Crystal & Symmetry & Method & Photon energy hν at the 1 per micron onset of direct absorption [eV] & Calculated absorption onset relative to the band gap [eV] & Photon energy hν at the 10 per micron onset of direct absorption [eV] & α at 589 nm (direct transitions only) [per μm] & Theoretical maximum power conversion efficiency of a 0.5 μm thick solar cell from direct absorption [%] \\
\hline
C10H9ClCuN2O5 & C2/m & r²SCAN+rVV10 shifted to the HSE06 gap & 4.36 & 0.92 & 4.77 & 0.00 & 0.1 \\
C4 K1 N4 Tl1 & I4$_1$/a, No. 88 & r²SCAN shifted to the HSE06 gap & 7.27 & 0.13 & 7.31 & 0.00 & 0.0 \\
In1 K1 S2 & R-3m, No. 166 & r²SCAN shifted to the HSE06 gap & 3.27 & 0.34 & 3.83 & 0.00 & 2.4 \\
Cr3 Ga1 Na4 O8 & R-3m, No. 166 & r²SCAN+U shifted to the HSE06 gap & 5.22 & 0.28 & 5.49 & 0.00 & 0.0 \\
SrTeO3·H2O & P21/c & r²SCAN+rVV10 shifted to the HSE06 gap & 5.21 & 0.01 & 5.55 & 0.00 & 0.0 \\
F5 O1 Rb2 Ta1 & I4mm, No. 107 & r²SCAN shifted to the HSE06 gap & 7.14 & 0.01 & 8.08 & 0.00 & 0.0 \\
F2 Li2 O5 V2 & Cc, No. 9 & r²SCAN shifted to the HSE06 gap & 3.54 & 0.01 & 3.60 & 0.00 & 1.1 \\
Cd1 Cl6 In1 Na1 & P-31c, No. 163 & r²SCAN+rVV10 shifted to the HSE06 gap & 5.01 & 0.10 & 5.49 & 0.00 & 0.0 \\